Computed values

LaRhCuGaSn in P4/nmm; r²SCAN; free-carrier plasma frequency: 3.36 eV; Fermi velocity v_F (rms): 4.53 ×10⁵ m/s; electrical resistivity times electron MFP: 21.4 ×10⁻¹⁶ Ω m²; lowest Drude plasma frequency: 2.46 eV; largest intraband plasma frequency: 3.73 eV; ρλ product along the best axis: 18.0 ×10⁻¹⁶ Ω m²